DFT results

At the r²SCAN level, Sc2O2S [P-3m1] (-1.5% uniaxial strain along [0001]) shows a lowest optical phonon frequency at Γ (imaginary shown as negative) of 201.1 cm⁻¹, an isotropic average of the lattice thermal conductivity tensor at 300 K of 16.42 W m-1 K-1, a κ<sub>L</sub> (⊥ c, 300 K) of 17.97 W m-1 K-1, a c-axis phonon thermal conductivity κ<sub>ph</sub> at T = 300 K of 13.31 W m-1 K-1 and an isotropic average of the lattice thermal conductivity tensor at 300 K in the absence of isotopic disorder of 16.57 W m-1 K-1.
According to r²SCAN, Mn<sub>3</sub>Co<sub>20</sub>B<sub>6</sub> [No. 225] has a G of 109 GPa and a modulus of elasticity in tension of 277 GPa.
According to vdW-DF2, SrCdO2 [R-3m] has a formation enthalpy of -2.21 eV atom⁻¹.
According to r²SCAN, Mo3B4 [Immm] has a spread of the SC gap Δ(k) over the FS (r2SCAN, incl. any SOC correction) of 49 %, a London magnetic penetration depth of the defect-free crystal (r2SCAN plus any SOC correction) of 44 nm, a ξ<sub>0</sub> (clean limit, r2SCAN + any SOC correction) of 33 nm, a λ × mean-squared phonon energy from r2SCAN (SOC correction included, if any) of 1064 meV² and an Allen–Dynes logarithmic average frequency of 25.5 meV.
According to r²SCAN, AuZnSb<sub>2</sub> [No. 8] has a width of the energy range where the principal components of Re ε differ in sign of 0.00 eV and a ⟨ε<sub>2</sub>^inter⟩ (800–2500 nm) of 41.
According to r²SCAN, HfZrAg [No. 129] has a volume of 20.8 Å^3/atom.
According to r²SCAN, Nb<sub>3</sub>NiN [No. 63] has an electric field gradient V<sub>zz</sub> at Ni of -5.67 ×10²¹ V/m², a η of the EFG at Ni of 0.47, a Ni NQCC (absolute value) of 22.2 MHz, a highest nuclear quadrupole resonance frequency of nickel of 11.5 MHz, an electric field gradient V<sub>zz</sub> at N of -0.87 ×10²¹ V/m² and a η of the EFG at N of 0.80.
At the MACE-MPA-0 (machine-learned potential) level, Ti8Mo2NiPt [I4/mmm] (remark: doubtful: the cell is unstable against strain in DFT) shows an arithmetic mean of the Voigt and Reuss shear moduli of 31.11 GPa, an E<sub>Hill</sub> of 87.17 GPa, a Voigt-Reuss-Hill Poisson ratio ν<sub>VRH</sub> of 0.401, an isotropic aggregate V<sub>P</sub> of 5.098 km/s, a transverse acoustic velocity v<sub>T</sub> in polycrystalline form of 2.074 km/s and an elastic Debye temperature θ<sub>D</sub> of 278.3 K.
According to r2SCAN and r2SCAN+rVV10, Sr3SnSe4 [Pmm2] has an ε<sub>inf</sub> of 7.51, an ionic contribution to the dielectric constant of 18.9, a refr. index of 2.74, a birefringence of 0.463, a reflectance R (hν < E<sub>g</sub>) of 0.217 and a clamped-ion polarisability of 39.0 Å³ per formula unit.
At the r2SCAN with HSE06 band edges level, Ho on Pd's site in PdSe [P42/mbc] (site 8g at 0.11 0.61 0.25) (remark: further charges may be stable; 4f levels left out) shows a (0/+1) thermodynamic transition level above the valence band edge of 0.91 eV and a (0/+1) thermodynamic transition level below the conduction band edge of 0.01 eV.
According to r²SCAN, Th<sub>4</sub>PdPt<sub>3</sub> [No. 25] has a bulk resistivity times mean free path along the axis where the product is largest of 19.4 ×10⁻¹⁶ Ω m².
At the PBEsol level, TiTa<sub>2</sub>NiSi<sub>4</sub> [No. 6] shows a formation enthalpy of -0.48 eV atom⁻¹.
At the LDA level, ScSb3Se4S2 [Pm] shows a directional harmonic mean hole mass ⟨1/m<sub>h</sub>*⟩⁻¹ of 0.181 m₀.
At the r²SCAN level, SrYNi<sub>2</sub>P<sub>2</sub> [No. 194] shows a bulk resistivity times mean free path along the axis where the product is largest of 377 ×10⁻¹⁶ Ω m².
According to r2SCAN+rVV10, C<sub>14</sub>H<sub>12</sub>Br<sub>2</sub>HgN<sub>2</sub>O<sub>4</sub> [No. 15] has a volume of 11.4 Å^3/atom.
According to r²SCAN, Mn<sub>2</sub>Fe<sub>2</sub>HfZrSi<sub>4</sub> [No. 21] has a formation enthalpy of -0.58 eV atom⁻¹.